First-principles data

At the DD-RSH-CAM level, a N-on-O substitution (N_{O}) in hexagonal Ba₃(BO₃)P (No. 194) (remark: further charges may be stable) shows a transition level above valence band (0/-1) of 0.86 eV and a transition level below conduction band (0/-1) of 2.02 eV. According to r2SCAN with HSE06 band edges, a Mg-on-Sc substitution (Mg_{Sc}) in zircon-type ScAsO₄ (No. 141) has a zero phonon line (electron capture at charge 0) of 4.90 eV, a relaxation energy (electron capture at charge 0) of 1.37 eV, a mean phonon energy (electron capture at charge 0) of 62 meV, a lower bound on the Huang Rhys factor (electron capture at charge 0) of 22.2, a classical barrier to nonradiative capture (electron capture at charge 0) of 2.26 eV and an emission peak if radiative (electron capture at charge 0) of 3.52 eV. At the r2SCAN+rVV10 level, a hexagonal GaS(0001)/monoclinic HgCdO₂(100) stack shows a work of separation of 0.41 J/m², a shortest distance across of 3.05 Å and an interface dipole of -0.14 eV. At the DFT-HSE06 level, monoclinic OsS₂Br₁₂ (No. 12) shows a net magnetic moment of 0.13 μB/atom. According to r2SCAN+U, monoclinic BaMnV₂O₈ (No. 12) has a gap slope with pressure of 45.1 meV/GPa, a computed gap slope with log volume of -2.23 eV, a computed least direct gap slope with log volume of -2.32 eV, a log moment slope with log volume of 0.04 and a hydrostatic bulk modulus of 49.5 GPa. According to r2SCAN with HSE06 band edges, Li on Zn's site in orthorhombic ZnSiN2 (Pna21) (remark: further charges may be stable) has a unpaired electrons (charge 0) of 1 and a unpaired electrons (charge -1) of 0.00. At the DFT-r2SCAN level, monoclinic KBaBiPoO₆ (No. 11) shows a reflectance (450 nm) of 12 %, a reflectance (550 nm) of 13 %, a reflectance (633 nm) of 11 % and a reflectance (650 nm) of 11 %. According to PET-OMat-S (machine-learned potential), MoRu3NiSi7 (Pmm2) (remark: doubtful: it relaxed to a cell whose proportions differ from the given one's by over 8%; without LO-TO splitting) has a highest zone-center phonon frequency of 358 cm-1. According to r2SCAN with HSE06 band edges, an Ag vacancy (V_{Ag}) in tetragonal AgInS₂ (Δμ at the growth limit of lowest defect ΔH_f) has a formation energy with Fermi level in mid gap of 0.57 eV. According to r2SCAN+rVV10 shifted to the HSE06 gap, tetragonal K₂SrSnTe₄ (No. 121) has a refractive index at long wavelengths of 2.54, an electronic permittivity of 6.47, a refractive index at 589 nm of 2.95, a birefringence at long wavelengths of 0.072, a birefringence at 589 nm of 0.071 and an onset of direct absorption at 1 per μm of 2.32 eV. According to PET-MAD-S 1.6+D3(BJ) (machine-learned potential), Rb2HfCl4Br2 (I4/mmm) (remark: without LO-TO splitting) has a highest zone-center phonon frequency of 323 cm-1. According to DFT-r2SCAN, monoclinic CoS₂ (No. 12) has a mean Bader charge (Co) of 0.74 e and a mean Bader charge (S) of -0.37 e.